First-principles data

r2SCAN meta-GGA predicts that Ba$_{2}$Au$_{3}$Ga$_{4}$Sb (P$\bar{4}$m2) has a cell volume V of 236.8 Å³, a number of formula units Z of 1 and a volume per atom of 23.68 Å³. MACE-MPA-0 (machine-learned potential) gives ZrCo$_{6}$Si$_{6}$ (P6/mmm) a cell volume V (13 atoms) of 156.7 Å³. DFT (PBEsol) predicts that AgCuAl2 (Fm-3m) has a cell volume V (16 atoms) of 233.5 Å³. r2SCAN meta-GGA gives Ge$_{6}$SiC (R3m) a cell volume V (hexagonal axes) of 473.1 Å³ and a number of formula units Z of 3. DFT-LDA predicts that YAgNi (Imma) has a cell volume V (12 atoms) of 202.6 Å³. MACE-MPA-0 (machine-learned potential) predicts that AuAlSSe (Pmn2$_{1}$) has a cell volume V (8 atoms) of 170.4 Å³. PET-OMat-S (machine-learned potential) gives Hf$_{4}$NbMoC$_{6}$ (C2/m) a cell volume V (Z = 2) of 285.7 Å³. r2SCAN+rVV10 predicts that P$_{4}$S$_{6}$ (P2$_{1}$/m) has a cell volume V of 468.8 Å³ and a number of formula units Z of 2. DFT (PBEsol) gives Cd7ZnS8 (P3m1) a cell volume V (16 atoms) of 385.7 Å³. r2SCAN meta-GGA gives ThNiBe (Pnma) a cell volume V of 200.3 Å³, a number of formula units Z of 4 and a volume per atom of 16.69 Å³. optB88-vdW gives In$_{2}$TeSe (R3m) a cell volume V (hexagonal axes, 12 atoms) of 402.8 Å³ and a volume per atom of 33.56 Å³. r2SCAN meta-GGA gives Rb2Sn2O3 (R-3m) a cell volume V (hexagonal axes, Z = 3) of 489.1 Å³. r2SCAN meta-GGA predicts that Mo2NiCuAl6 (Amm2) has a cell volume V (20 atoms) of 280.4 Å³. r2SCAN+rVV10 gives La9InTe14 (P1) a cell volume V of 877.7 Å³ and a number of atoms in the cell of 24. rVV10 gives COSe (R3m) a cell volume V (hexagonal axes) of 200.4 Å³ and a number of formula units Z of 3. DFT-LDA gives HgCd$_{2}$S$_{2}$Se (R3m) a cell volume V (hexagonal axes) of 461.1 Å³ and a number of formula units Z of 3. r2SCAN+rVV10 predicts that K$_{3}$Ba$_{2}$La$_{3}$Pt$_{4}$Zn$_{4}$C$_{12}$ (P3m1) has a cell volume V (Z = 1) of 573.7 Å³. r2SCAN+rVV10 predicts that Bi$_{4}$MgS$_{7}$ (P$\bar{3}$m1) has a cell volume V of 297.1 Å³ and a number of atoms in the cell of 12. DFT (PBEsol) gives SrLaAl$_{2}$Si$_{2}$ (P$\bar{3}$m1) a cell volume V (Z = 1) of 138.9 Å³. r2SCAN+rVV10 gives CoNiAg$_{4}$ (P4/mmm) a cell volume V (Z = 1) of 89.36 Å³. MACE-MPA-0 (machine-learned potential) gives MgZn$_{3}$Se$_{3}$Te (R3m) a cell volume V (hexagonal axes, 24 atoms) of 626.8 Å³ and a volume per atom of 26.12 Å³. MACE-MPA-0 (machine-learned potential) predicts that titanium platinum ruthenium silicide (Ti2PtRuSi2) (Pmn21, orthorhombic) has a cell volume V of 178.1 Å³ and a number of formula units Z of 2. r2SCAN+U+rVV10 predicts that NaMnO$_{2}$ (Pnnm) has a cell volume V of 88.48 Å³ and a number of atoms in the cell of 8. mBEEF gives CdTiAl$_{2}$ (P4/mmm) a cell volume V (4 atoms) of 66.47 Å³.